DFT results

Task: estimate the PET-OMat-S+D3(BJ) (machine-learned potential) result for NaLiCdSnS3Se (P1, #1).
Answer: volume of the unit cell (8 atoms) 199.5 Å³

Task: estimate the MACE-MPA-0 (machine-learned potential) result for Pb3HfTi2O9 (Cmmm, #65).
Answer: unit cell volume 397.3 Å³ and number of atoms in the cell 30

Task: estimate the DFT (PBEsol) result for HfAuZn4 (Cmmm).
Answer: cell volume 186.0 Å³ and number of atoms in the cell 12

Q: What does r2SCAN meta-GGA give for anglesite (PbSO4)?
A: The unit cell volume (Z = 4) is 319.9 Å³.

Task: estimate the r2SCAN meta-GGA result for LaMnSi2 (Cmcm, #63).
Answer: cell volume (16 atoms) 314.1 Å³

Task: estimate the r2SCAN meta-GGA result for AuAsO4 (C2/c, #15).
Answer: cell volume (24 atoms) 368.4 Å³

Task: estimate the DFT (PBEsol) result for Ir4Rh4Ni (I4/mmm, #139).
Answer: volume of the conventional unit cell (Z = 2) 241.7 Å³ and volume per atom 13.43 Å³

Task: estimate the r2SCAN+rVV10 result for HgSn3SbP (P21/m).
Answer: unit cell volume (12 atoms) 324.5 Å³

Q: What does r2SCAN meta-GGA give for AgInO(SeO4) (C2/c)?
A: The cell volume V (32 atoms) is 450.2 Å³.

Task: estimate the PBEsol+D3(BJ) result for CsRbLi4Cl6 (C2/m, #12).
Answer: cell volume V (24 atoms) 534.3 Å³

Task: estimate the DFT (PBE) result for LaNdH6 (R-3m, #166).
Answer: conventional cell volume (hexagonal axes) 245.2 Å³ and number of formula units Z 3

Task: estimate the PBE+D3 result for GaP.
Answer: cell volume V (8 atoms) 167.4 Å³ and volume per atom 20.93 Å³

Q: What does PET-OMat-S (machine-learned potential) give for La2Ni2Ga (Cmmm, #65)?
A: The cell volume (10 atoms) is 216.8 Å³.

Q: What does r2SCAN+rVV10 give for SnBrCl (R-3, #148)?
A: The cell volume (hexagonal axes, 54 atoms) is 2045 Å³.

Q: What does r2SCAN+rVV10 give for Pb3TeSe2 (C2/c, #15)?
A: The volume of the conventional unit cell (Z = 4) is 736.1 Å³ and the volume per atom is 30.67 Å³.

Task: estimate the r2SCAN meta-GGA result for Rh3Al (I4/mmm, #139).
Answer: volume of the conventional unit cell 109.3 Å³ and number of atoms in the cell 8

Task: estimate the HSE06 hybrid DFT result for Sc3HfO (Cm, #8).
Answer: unit cell volume 381.6 Å³ and number of formula units Z 4

Q: What does r2SCAN meta-GGA give for TiTa2 (I4/mmm, #139)?
A: The unit cell volume is 106.4 Å³, the number of formula units Z is 2 and the volume per atom is 17.74 Å³.

Task: estimate the r2SCAN meta-GGA result for BaLa2O4 (C2/c).
Answer: unit cell volume 1671 Å³, number of formula units Z 12 and volume per atom 19.89 Å³

Task: estimate the r2SCAN meta-GGA result for ScTaC2 (I41/amd, #141).
Answer: volume of the conventional unit cell (Z = 4) 185.6 Å³

Q: What does r2SCAN meta-GGA give for ZrPd4Au4 (I4/mmm, #139)?
A: The unit cell volume is 298.6 Å³ and the number of atoms in the cell is 18.

Task: estimate the r2SCAN meta-GGA result for NbTl3Sn (R-3m, #166).
Answer: unit cell volume (hexagonal axes, Z = 3) 429.0 Å³

Q: What does r2SCAN meta-GGA give for FeB3 (P63/mmc)?
A: The volume of the unit cell is 60.48 Å³ and the number of formula units Z is 2.

Task: estimate the HSE06 hybrid DFT result for BaSiH2 (P21/m, #11).
Answer: conventional cell volume 145.0 Å³, number of atoms in the cell 8 and volume per atom 18.13 Å³

Q: What does MACE-MPA-0 (machine-learned potential) give for MnIr3Al2 (P-3m1)?
A: The volume of the conventional unit cell (6 atoms) is 83.04 Å³ and the volume per atom is 13.84 Å³.

Q: What does DFT-LDA give for TlNaF2 (R-3m, #166)?
A: The unit cell volume (hexagonal axes) is 184.1 Å³ and the number of formula units Z is 3.

Q: What does SOGGA give for IrPd3Zn4 (P4/mmm, #123)?
A: The volume of the conventional unit cell is 107.8 Å³ and the number of formula units Z is 1.

Task: estimate the r2SCAN+rVV10 result for B2TeF6 (P21).
Answer: unit-cell volume 600.1 Å³ and number of atoms in the cell 36

Task: estimate the r2SCAN+rVV10 result for KNa2Sb (Fm-3m, #225).
Answer: cell volume V 451.0 Å³ and number of atoms in the cell 16

Task: estimate the r2SCAN+rVV10 result for In3Te (R-3m, #166).
Answer: volume of the conventional unit cell (hexagonal axes, 12 atoms) 345.4 Å³

Q: What does r2SCAN+U give for TlFe2CrO6 (R3, #146)?
A: The unit cell volume (hexagonal axes) is 329.1 Å³ and the number of atoms in the cell is 30.

Task: estimate the DFT (PBEsol) result for BaSrB2O5 (P1, #1).
Answer: volume of the conventional unit cell 129.9 Å³, number of atoms in the cell 9 and volume per atom 14.44 Å³